Calculated properties

Task: estimate the GFN1-xTB (tight binding) result for Pt (platinum) (space group No. 139).
Answer: conventional cell volume (2 atoms) 34.69 Å³ and volume per atom 17.35 Å³

Task: estimate the HSE06 result for Mn2As2O7 (manganese pyroarsenate) (space group No. 12) (remark: not the ground state).
Answer: volume of the conventional unit cell (Z = 2) 280.2 Å³